DFT-r2SCAN predicts that ErOsB2 in Pnma has a number of 5d electrons per erbium atom in filled states of 2.2, a band center ε_5d − EF of occupied Er states of -3.21 eV, a number of 5d electrons per osmium atom in filled states of 6.8, a band center ε_5d − EF of occupied Os states of -3.26 eV, a number of 2p electrons per boron atom in filled states of 2.5 and a band center ε_2p − EF of occupied B states of -4.42 eV.
DFT-r2SCAN predicts that FeCo₅Pt₁₂ in Cmmm has a number of 3d electrons per iron atom in filled states of 6.4, a band center ε_3d − EF of occupied Fe states of -3.84 eV, a number of 3d electrons per cobalt atom in filled states of 7.6, a band center ε_3d − EF of occupied Co states of -2.75 eV, a number of 5d electrons per platinum atom in filled states of 9.0 and a band center ε_5d − EF of occupied Pt states of -3.48 eV.